Calculated properties

crystal & space group & method & polycrystalline shear wave velocity [km/s] & Debye temperature derived from elastic moduli [K] \\
\hline
ordered In0.25Al0.75Sb0.25As0.75 & No. 156 & DFT-PBEsol & 2.671 & 300.7 \\